DFT results

| compound | symmetry | functional | n(Sn 5p) per atom summed over filled states | occupied Sn 5p band center relative to the Fermi level [eV] |
|---|---|---|---|---|
| CuZnSn | F-43m | DFT-r2SCAN | 3.4 | -3.21 |